cubic VN(100)/orthorhombic SrNbO$_3$(010)
functional: r2SCAN+rVV10
ideal work of separation (W$_{sep}$): 2.56 J m⁻²
shortest film–substrate distance: 2.13 Å
work function of VN minus that of SrNbO$_3$: 1.87 eV